Simulation summary

BaMo2WSe3 (P2_1/m, no. 11)
functional: vdW-DF-cx
DOS within ~0.4 eV of EF: 0.482 states/eV per atom

amorphous Si74Mg18La8 oxynitride with 27% N
functional: r2SCAN+rVV10
remark: a learned potential made the glass; this method failed its lab check; its conductivities tend to be low
thermal conductivity at 100 K from Allen-Feldman theory: 0.426 W/(m K)
thermal conductivity at 150 K from Allen-Feldman theory: 0.629 W/(m K)
thermal conductivity at 200 K from Allen-Feldman theory: 0.776 W/(m K)
thermal conductivity at 250 K from Allen-Feldman theory: 0.882 W/(m K)
thermal conductivity at 400 K from Allen-Feldman theory: 1.07 W/(m K)
thermal conductivity at 500 K from Allen-Feldman theory: 1.13 W/(m K)